Simulation summary

| formula | symmetry | theory | result |
|---|---|---|---|
| tetragonal Sr<sub>2</sub>ZnAl<sub>4</sub>Si<sub>3</sub> | P-4m2 | r²SCAN | absolute value of the nuclear quadrupole coupling constant of zinc 16.1 MHz; highest Zn NQR frequency 4.83 MHz |
| orthorhombic LaSbTe | Pnma | r2SCAN+rVV10 | absolute value of the nuclear quadrupole coupling constant of antimony 609 MHz; highest Sb NQR frequency 182 MHz; zz component of the Te electric-field-gradient tensor in its principal axis system -4.64 ×10²¹ V/m² |